First-principles data

According to DFT-PBEsol, W5Ti3 [R32] has a ρ of 13.91 g/cc, a mean nearest-neighbour distance of 2.578 angstrom, a lattice constant a of 7.054 angstrom, a unit-cell parameter c of 8.831 angstrom and an average distance from the Ti site to its 14 nearest neighbors of 2.921 angstrom.